Simulation summary

DFT-r2SCAN run on MgZr2Pt2 (P4/mbm) finished: principal EFG component Vzz at the Mg site = 1.17 ×10²¹ V/m², Mg quadrupolar asymmetry parameter ηQ = 0.00, Mg quadrupolar coupling constant CQ (absolute value) = 5.62 MHz, highest-frequency Mg NQR line = 1.69 MHz, principal EFG component Vzz at the Zr site = 5.92 ×10²¹ V/m², Zr quadrupolar asymmetry parameter ηQ = 0.86
WC run on Ru2Ag2Co (R3m), 120° spin spiral finished: DOS within ~0.4 eV of EF = 0.941 states/eV per atom, maximum local spin moment = 1.645 Bohr magnetons, total energy relative to the calculation initialised with parallel magnetic moments = -1.031 meV per Co atom
LMBJ run on Cs2TeO4 (I4/mmm) finished: calculated Eg^dir = 2.904 eV
DFT-r2SCAN run on Gd2GaGe (Amm2) finished: bare plasma frequency ωpl = 3.27 eV, rms band velocity at the Fermi level = 5.27 ×10⁵ m/s, interconnect figure of merit ρλ = 25.1 ×10⁻¹⁶ Ω m², minimum plasma frequency = 2.40 eV, maximum Drude plasma frequency = 4.39 eV, product of bulk resistivity and mean free path (ρ0λ) along the optimal axis = 14.0 ×10⁻¹⁶ Ω m²
DFT-r2SCAN run on ZnSnAsP (I212121) (remark: signs depend on the cell's orientation) finished: optical-phonon contribution to the Pockels tensor element r63 = 0.85 pm/V, optical-phonon contribution to the Pockels tensor element r41 = 0.86 pm/V, optical-phonon contribution to the Pockels tensor element r52 = 0.88 pm/V
r2SCAN+rVV10 run on Pt (111)/AgYTe2 (100) stack, lattice match 3 finished: shortest interfacial contact distance = 2.57 Å, interface dipole Δ = 0.490 eV
DFT-r2SCAN run on Rh3VS4 (P-43m), T = 600 K finished: third- to second-order force ratio F3/F2 in percent at classical thermal displacements = 27, % of heat-carrying phonon scattering from 4ph processes = 24, percentage of lattice thermal conductivity from wave-like tunnelling = 15
r2SCAN+rVV10 run on monolayer HfS2 in contact with Cd (0001) finished: Wad (unrelaxed) = 0.481 J/m^2, equilibrium interlayer distance deq = 3.033 Å, work function Φ of the contact = 4.049 eV, E_vac(with sheet) − E_vac(without sheet) = 1.002 eV
a dielectric-dependent hybrid + spin-orbit coupling run on NaSbO3/PbTiO3 heterostructure, pseudomorphic on LaAl0.75Ga0.25O3(001) finished: valence band offset (first layer relative to the second layer) = -2.46 eV, calculated energy gap of the first layer = 3.94 eV, calculated energy gap of the second layer = 2.16 eV
DFT-r2SCAN run on ZrFe4Ge2 (P42/mnm) (remark: doubtful) finished: C11 = 97.02 GPa, C12 = 163.8 GPa, C13 = 136.2 GPa, C33 = 194.2 GPa, C44 = -65.78 GPa, max. Γ phonon freq. (computed cell) = 320.6 cm^-1
r2SCAN with HSE06 band edges run on SrY2O4 (Cmcm), F(O) center, Wyckoff position 4c at (0, 0.45, 0.25) (remark: further charges may be stable) finished: E(0/+) - E_VBM = 4.67 eV, E_CBM - E(0/+) = 0.03 eV
DFT-r2SCAN run on (10-12) ZrRu2 surface (P63/mmc) finished: surface energy γ = 2.5 J/m^2
a learned potential run on melt-quenched amorphous germanium-antimony-tellurium-selenium (24 at.% Ge, 20 at.% Sb, 5.6 at.% Te and 50.4 at.% Se) finished: ρ = 4.871 g/cm^3, number density of atoms = 33.063 atoms/nm³, average number of nearest neighbors per atom = 2.812
r2SCAN+D4 run on (10-1) Ge5Te6 surface (C2/m) finished: surface energy γ = 0.3 J/m^2
r2SCAN+U and HSE06 run on Ti2VO6 (P42/mnm) (remark: has imaginary modes) finished: electronic dielectric constant = 6.53, n = 2.55, optical birefringence = 0.108, reflectivity below the band gap = 0.191, αel = 14.3 Å³ per formula unit, maximum polar-mode LO frequency ωLO = 856 cm^-1
DFT-r2SCAN run on NbPtCu (P-6m2) finished: C11 = 363 GPa, C12 = 216 GPa, C13 = 106 GPa, C33 = 437 GPa, C44 = 49.4 GPa